* D019 Co3Mo [P6_3/mmc]: WC (remark: other calculations of this phase find no net moment) net magnetic moment 0.76 μB per formula unit
* Zr6P2O [C2/m]: r²SCAN+rVV10 net magnetic moment 0.00 μB per formula unit
* HgRbF4 [Cmmm]: DFT-r2SCAN net magnetic moment 0.00 μB per formula unit
* VRb3O3F2 [Fmm2]: PBE+U net magnetic moment 0.00 μB per formula unit